Computed values

crystal, space group, functional, result
B4 Mn1 W1, "Immm, #71", PET-OMat-S (machine-learned potential), unit cell volume (Z = 2) 100.6 Å³
Cu1 Na2 O2 Rb1, "I4mm, #107", DFT-r2SCAN, unit cell volume 206.6 Å³; number of atoms in the cell 12